## Sn(101) on InSe(0001) [P-6m2]
r2SCAN+rVV10 results
remark: this method failed a lab check: work of separation
ideal work of separation (W_sep): 0.33 J/m^2

## CoGa(110) on PbPo(110)
r2SCAN+rVV10 results
remark: this method failed a lab check: work of separation
ideal work of separation (W_sep): 1.14 J/m^2